Compound & Symmetry & Method & Result \\
\hline
Ba2ZnGa4Al3 & P-4m2 & DFT-r2SCAN & interband contribution to ε$_2$ at 0.5 eV 66; interband contribution to ε$_2$ at 0.75 eV 34; interband contribution to ε$_2$ at 1 eV 20; interband contribution to ε$_2$ at 1.25 eV 17; interband contribution to ε$_2$ at 1.5 eV 20; interband contribution to ε$_2$ at 2 eV 25 \\
Ti$_2$Zn$_5$Al & Pbam & DFT-r2SCAN & interband contribution to ε$_2$ at 3 eV 9.3; interband contribution to ε$_2$ at 5 eV 20 \\
La$_2$Pd$_3$GaAl$_4$ & P$\bar{4}$m2 & DFT-r2SCAN & interband contribution to ε$_2$ at 0.5 eV 93; interband contribution to ε$_2$ at 0.75 eV 48; interband contribution to ε$_2$ at 1 eV 29; interband contribution to ε$_2$ at 1.25 eV 23; interband contribution to ε$_2$ at 1.5 eV 25; interband contribution to ε$_2$ at 2 eV 15 \\
Ba2Au5Ga5 & Amm2 & DFT-r2SCAN & interband contribution to ε$_2$ at 0.5 eV 48; interband contribution to ε$_2$ at 0.75 eV 48; interband contribution to ε$_2$ at 1 eV 35; interband contribution to ε$_2$ at 1.25 eV 34; interband contribution to ε$_2$ at 1.5 eV 34; interband contribution to ε$_2$ at 2 eV 25 \\
Ag2Sb & C2/m & DFT-r2SCAN & interband contribution to ε$_2$ at 3 eV 15; interband contribution to ε$_2$ at 5 eV 4.7 \\
SrLaAu$_3$ & Cmcm & DFT-r2SCAN & interband contribution to ε$_2$ at 0.5 eV 41; interband contribution to ε$_2$ at 0.75 eV 37; interband contribution to ε$_2$ at 1 eV 33; interband contribution to ε$_2$ at 1.25 eV 26; interband contribution to ε$_2$ at 1.5 eV 19; interband contribution to ε$_2$ at 2 eV 10 \\
NbPd2Ge3 & Pmc21 & DFT-r2SCAN & interband contribution to ε$_2$ at 0.5 eV 33; interband contribution to ε$_2$ at 0.75 eV 40; interband contribution to ε$_2$ at 1 eV 33; interband contribution to ε$_2$ at 1.25 eV 29; interband contribution to ε$_2$ at 1.5 eV 24; interband contribution to ε$_2$ at 2 eV 20 \\
Ca$_2$Ga$_3$Al$_4$Ge & P$\bar{4}$m2 & DFT-r2SCAN & interband contribution to ε$_2$ at 3 eV 25; interband contribution to ε$_2$ at 5 eV 5.2 \\
La$_2$Pd$_4$CuP$_3$ & P$\bar{4}$m2 & DFT-r2SCAN & interband contribution to ε$_2$ at 3 eV 12; interband contribution to ε$_2$ at 5 eV 7.9 \\
BaMgZn$_2$Al$_2$ & P$\bar{3}$m1 & DFT-r2SCAN & interband contribution to ε$_2$ at 3 eV 11; interband contribution to ε$_2$ at 5 eV 3.8 \\
TiNbIn & P6$_3$/mmc & DFT-r2SCAN & interband contribution to ε$_2$ at 3 eV 16; interband contribution to ε$_2$ at 5 eV 5.8 \\
SrAuSi$_3$ & I4mm & DFT-r2SCAN & interband contribution to ε$_2$ at 0.5 eV 28; interband contribution to ε$_2$ at 0.75 eV 15; interband contribution to ε$_2$ at 1 eV 14; interband contribution to ε$_2$ at 1.25 eV 16; interband contribution to ε$_2$ at 1.5 eV 17; interband contribution to ε$_2$ at 2 eV 23 \\